BaO10Si3Y2 (space group P21/m) was studied in HSE06, where its calculated band gap equals 6.67 eV.